sodium chloride (110) (rock salt structure) with a titanium(0001) overlayer by r2SCAN+rVV10 → interface distance d_int 2.01 Å
Hf-ended strontium hafnate (010) (orthorhombic perovskite structure) with a Cu3Au(111) overlayer by r2SCAN+rVV10 → interface distance d_int 2.12 Å
tungsten trioxide (001) (monoclinic tungsten trioxide structure) with a copper(111) overlayer by r2SCAN+rVV10 → interface distance d_int 1.47 Å
Ir(001) on ZrSiO4(101) (zircon structure) by r2SCAN+rVV10 → interface distance d_int 2.08 Å
silica(110) (rutile structure) with a cadmium(0001) overlayer by r2SCAN+rVV10 → interface distance d_int 2.60 Å
Ti-ended titanium diboride (0001) (aluminium diboride structure) with a nickel(111) overlayer by r2SCAN+rVV10 → interface distance d_int 2.08 Å
hafnium oxide (101) (tetragonal zirconia structure) with a CuZn(110) overlayer by r2SCAN+rVV10 → interface distance d_int 2.36 Å
barium tungstate (101) (scheelite structure) with a chromium(110) overlayer by r2SCAN+rVV10 → interface distance d_int 1.44 Å
Zn(0001) on Al2O3(0001) (corundum structure) by r2SCAN+rVV10 → interface distance d_int 2.28 Å
Sn(100) on SrO(110) (rock salt structure) by r2SCAN+rVV10 → interface distance d_int 2.51 Å
zirconia(111) (baddeleyite structure) with a copper(001) overlayer by r2SCAN+rVV10 → interface distance d_int 1.82 Å
Pt(001) on WO3(001) (monoclinic tungsten trioxide structure) by r2SCAN+rVV10 → interface distance d_int 1.43 Å